First-principles data

| Compound | Symmetry | Theory | Remark | Result |
|---|---|---|---|---|
| MAX-phase Ti2GeC | - | PBEsol, at 300 K with vibrations, on the crystal relaxed again in that | - | unit cell volume (8 atoms) 105.0 Å³; volume per atom 13.13 Å³ |
| Fe4ZrGe2 | P42/mnm | r2SCAN | doubtful | conventional cell volume (14 atoms) 198.7 Å³ |
| Cr2Mn3Si3O12 garnet | - | r²SCAN+U | - | unit cell volume (160 atoms) 1635 Å³ |
| Zn2Ni12P7 | P-6 | r2SCAN | - | volume of the unit cell 244.2 Å³; number of formula units Z 1 |
| ScMgCd2 | Fm-3m | r2SCAN | - | unit-cell volume (Z = 4) 334.4 Å³ |
| AgPd9Ta2 | I4/mmm | r2SCAN | - | cell volume (Z = 2) 367.4 Å³; volume per atom 15.31 Å³ |
| CuMn2NaAs2 | P4/nmm | r2SCAN | - | conventional cell volume (12 atoms) 221.6 Å³ |
| ZnPbS2 | Pmn21 | LDA | doubtful: it relaxed to a cell whose proportions differ from the given one's by over 8% | conventional cell volume 181.8 Å³; number of formula units Z 2 |
| CaMg6La | P-6m2 | MACE-MPA-0 (machine-learned potential) | - | cell volume V (Z = 1) 216.6 Å³ |
| RuNi2Si3 | P-4m2 | r2SCAN | - | unit cell volume (Z = 1) 79.70 Å³ |
| Ru5NiNb4Ti2 | I4/mmm | r2SCAN | - | cell volume V 361.9 Å³; number of formula units Z 2; volume per atom 15.08 Å³ |
| PtRh3 | I4/mmm | TM | - | volume of the conventional unit cell (8 atoms) 112.4 Å³ |